| crystal | symmetry | functional | remark | result | measured |
|---|---|---|---|---|---|
| orthorhombic YRbF4 | #63 | DFT (r2SCAN) | - | energy above hull (E_hull) 71 meV atom⁻¹; E_coh per atom 5.33 eV/atom; crystal density 3.41 g/cc | - |
| CrF5 | P21 | r2SCAN+U+rVV10 | - | energy above hull (E_hull) 0.0 meV atom⁻¹; crystal density 3.20 g/cc | - |
| monoclinic Fe4YbBaO7 | #4 | r2SCAN+U | One compound that might be among its lowest competing phases, Yb4Fe9O17 (structure by analogy, space group C2, with 30 atoms in its primitive cell), went uncalculated, so the energy above the hull may be too low | energy above hull (E_hull) 30 meV atom⁻¹ | - |
| C8H15NO2 | P-1 | r2SCAN+rVV10 | - | energy above hull (E_hull) 76 meV atom⁻¹; E_coh per atom 4.45 eV/atom; crystal density 1.38 g/cc | - |
| K3Be2PaO6 | P-3m1 | DFT (r2SCAN) | - | energy above hull (E_hull) 54 meV atom⁻¹; E_coh per atom 5.53 eV/atom; crystal density 3.97 g/cc; formation energy E_f calculated with spin–orbit coupling (SOC) -2.743 eV/atom | - |
| monoclinic FeCoYb2O6 | #12 | r2SCAN+U | - | energy above hull (E_hull) 83 meV atom⁻¹; crystal density 8.71 g/cc; formation energy E_f calculated with spin–orbit coupling (SOC) -2.449 eV/atom | - |
| orthorhombic Pu2HgLiO8 | #65 | r2SCAN+U | - | energy above hull (E_hull) 127 meV atom⁻¹; crystal density 8.19 g/cc | - |
| triclinic C18H14Cl4CuN4O10 | #2 | r2SCAN+rVV10 | - | energy above hull (E_hull) 272 meV atom⁻¹; E_coh per atom 4.92 eV/atom; crystal density 2.04 g/cc | - |
| monoclinic La5As2O10Br | #12 | DFT (r2SCAN) | - | energy above hull (E_hull) 0.0 meV atom⁻¹; E_coh per atom 6.15 eV/atom; crystal density 5.88 g/cc | - |
| trigonal TiTlSbO6 | #149 | DFT (r2SCAN) | - | energy above hull (E_hull) 31 meV atom⁻¹; E_coh per atom 4.84 eV/atom; crystal density 7.07 g/cc; formation energy E_f calculated with spin–orbit coupling (SOC) -1.891 eV/atom | - |
| CrLiSi2O6 pyroxene | #14 | r2SCAN+U | - | energy above hull (E_hull) 0.0 meV atom⁻¹; crystal density 3.47 g/cc | - |
| cubic FeEu2H6 | #225 | DFT (r2SCAN) | - | energy above hull (E_hull) 0.0 meV atom⁻¹; E_coh per atom 3.14 eV/atom; crystal density 6.34 g/cc | - |
| monoclinic NbAg7S6 | #7 | DFT (r2SCAN) | - | energy above hull (E_hull) 29 meV atom⁻¹; E_coh per atom 3.51 eV/atom; crystal density 5.80 g/cc | - |
| monoclinic SrV2(PO4)2·2H2O | #12 | r2SCAN+U | - | energy above hull (E_hull) 25 meV atom⁻¹; crystal density 3.66 g/cc | - |
| ZrTiO4 | C2/m | DFT (r2SCAN) | - | energy above hull (E_hull) 72 meV atom⁻¹; E_coh per atom 7.09 eV/atom; crystal density 4.22 g/cc | ZrTiO4 (orthorhombic, Pbcn): density = 5.15 g/cm³ (theoretical density from unit cell) |
| monoclinic BeNaKI4 | #11 | r2SCAN+rVV10 | - | energy above hull (E_hull) 15 meV atom⁻¹; E_coh per atom 2.85 eV/atom; crystal density 3.86 g/cc; formation energy E_f calculated with spin–orbit coupling (SOC) -1.158 eV/atom | - |
| LiInP2Se6 | C2 | r2SCAN+rVV10 | - | energy above hull (E_hull) 0.0 meV atom⁻¹; E_coh per atom 3.29 eV/atom; crystal density 4.49 g/cc | - |
| Li2CdGeCl6 | R3 | DFT (r2SCAN) | - | energy above hull (E_hull) 46 meV atom⁻¹; E_coh per atom 3.06 eV/atom; crystal density 3.10 g/cc | - |
| Cs2ThBr6 | Fm-3m | r2SCAN+rVV10 | - | energy above hull (E_hull) 0.0 meV atom⁻¹; E_coh per atom 3.95 eV/atom; crystal density 4.73 g/cc; formation energy E_f calculated with spin–orbit coupling (SOC) -2.082 eV/atom | - |
| orthorhombic KNiVO4·H2O | #31 | r2SCAN+U | - | energy above hull (E_hull) 13 meV atom⁻¹; crystal density 3.35 g/cc | - |
| triclinic NiK4P2S8 | #2 | r2SCAN+rVV10 | - | energy above hull (E_hull) 5 meV atom⁻¹; E_coh per atom 3.67 eV/atom; crystal density 2.36 g/cc | - |
| triclinic Mn3K2O7 | #2 | r2SCAN+U | - | energy above hull (E_hull) 0.0 meV atom⁻¹; crystal density 3.77 g/cc | - |
| triclinic C26H32F2S2 | #2 | r2SCAN+rVV10 | - | energy above hull (E_hull) 114 meV atom⁻¹; E_coh per atom 4.72 eV/atom; crystal density 1.37 g/cc | - |
| tetragonal AlLiO2 | #141 | DFT (r2SCAN) | - | energy above hull (E_hull) 32 meV atom⁻¹; E_coh per atom 5.65 eV/atom; crystal density 3.53 g/cc | density = 3.51 g/cm³ (δ) |
| tetragonal VTaTiO6 | #102 | r2SCAN+U | - | energy above hull (E_hull) 4 meV atom⁻¹; crystal density 6.38 g/cc; formation energy E_f calculated with spin–orbit coupling (SOC) -3.068 eV/atom | - |
| monoclinic Al2CdI8 | #12 | r2SCAN+rVV10 | - | energy above hull (E_hull) 8 meV atom⁻¹; E_coh per atom 2.59 eV/atom; crystal density 4.46 g/cc; formation energy E_f calculated with spin–orbit coupling (SOC) -0.715 eV/atom | - |
| monoclinic FeCuAsO6 | #15 | r2SCAN+U | - | energy above hull (E_hull) 140 meV atom⁻¹; crystal density 5.43 g/cc | - |
| Y4Cu3In | Pmm2 | DFT (r2SCAN) | - | energy above hull (E_hull) 67 meV atom⁻¹; E_coh per atom 4.11 eV/atom; crystal density 5.92 g/cc | - |
| monoclinic Cu2S3O12 | #15 | DFT (r2SCAN) | - | energy above hull (E_hull) 94 meV atom⁻¹; E_coh per atom 4.04 eV/atom; crystal density 3.23 g/cc | - |
| rhombohedral Mg3Sr2Ba2 | #166 | DFT (r2SCAN) | - | energy above hull (E_hull) 106 meV atom⁻¹; E_coh per atom 1.80 eV/atom; crystal density 2.77 g/cc | - |
| tetragonal TiAg4S4 | #121 | DFT (r2SCAN) | - | energy above hull (E_hull) 7 meV atom⁻¹; E_coh per atom 3.68 eV/atom; crystal density 5.15 g/cc | - |
| K3Np2VSe6 | C2/m | r2SCAN+rVV10 | - | energy above hull (E_hull) 24 meV atom⁻¹; E_coh per atom 4.39 eV/atom; crystal density 5.54 g/cc; formation energy E_f calculated with spin–orbit coupling (SOC) -1.558 eV/atom | - |